Calculations on wurtzite-stannite Cu2MgSiS4 with the study of doping limits (r²SCAN+rVV10, against HSE06's band edges) yield an n-type doping limit (E_CBM − E_F) of 2.04 eV and a p-type pinning level E_pin − E_VBM of 0.14 eV.
Calculations on ZnAl2S4 (Fd-3m) with the study of doping limits (r²SCAN, against HSE06's band edges) yield an n-type doping limit (E_CBM − E_F) of 0.35 eV, a p-type pinning level E_pin − E_VBM of 1.08 eV and a higher of the two doping limits, each measured into the gap from its band edge of 1.08 eV.
Calculations on CuCd2InS4 (I-42m) with the study of doping limits (r²SCAN+rVV10, against HSE06's band edges) yield an n-type doping limit (E_CBM − E_F) of 0.14 eV and a p-type pinning level E_pin − E_VBM of 0.53 eV.
Calculations on CON2S2 (P212121) with the study of doping limits (r²SCAN+rVV10, against HSE06's band edges) yield an n-type doping limit (E_CBM − E_F) of 1.04 eV and a p-type pinning level E_pin − E_VBM of 1.20 eV.
With the study of doping limits (r²SCAN+rVV10, against HSE06's band edges), we obtain for β-As2Te3 (R-3m) an n-type doping limit (E_CBM − E_F) of 0.28 eV and a p-type pinning level E_pin − E_VBM of -0.14 eV.